First-principles data

## MgZnSi2O6 in C2/c, monoclinic
DFT (r2SCAN) results
average second-order on-site IFC of Mg atoms: 162 N/m
average second-order on-site IFC of Zn atoms: 197 N/m
average second-order on-site IFC of Si atoms: 744 N/m
average second-order on-site IFC of O atoms: 338 N/m

## K3InP2 in Ibam, orthorhombic
r²SCAN+rVV10 results
average second-order on-site IFC of K atoms: 31 N/m
average second-order on-site IFC of In atoms: 121 N/m
average second-order on-site IFC of P atoms: 85 N/m

## MnBO3 in C2/c, monoclinic
r²SCAN+U results
average second-order on-site IFC of Mn atoms: 300 N/m
average second-order on-site IFC of B atoms: 594 N/m
average second-order on-site IFC of O atoms: 334 N/m

## BiCrTeO6 in P-31c, trigonal
r²SCAN+U results
average second-order on-site IFC of Bi atoms: 136 N/m
average second-order on-site IFC of Cr atoms: 386 N/m
average second-order on-site IFC of Te atoms: 709 N/m
average second-order on-site IFC of O atoms: 217 N/m

## Cu3Si in I4/mmm, tetragonal
DFT (r2SCAN) results
average second-order on-site IFC of Cu atoms: 111 N/m
average second-order on-site IFC of Si atoms: 110 N/m

## TlBiSe2 in R-3m
r²SCAN+rVV10 results
average second-order on-site IFC of Tl atoms: 25 N/m
average second-order on-site IFC of Bi atoms: 72 N/m
average second-order on-site IFC of Se atoms: 63 N/m

## BaLaCuTe3 in P21/m, monoclinic
r²SCAN+rVV10 results
average second-order on-site IFC of Ba atoms: 59 N/m
average second-order on-site IFC of La atoms: 102 N/m
average second-order on-site IFC of Cu atoms: 35 N/m
average second-order on-site IFC of Te atoms: 79 N/m

## MgTe in F-43m, cubic
r²SCAN+rVV10 results
average second-order on-site IFC of Mg atoms: 80 N/m
average second-order on-site IFC of Te atoms: 94 N/m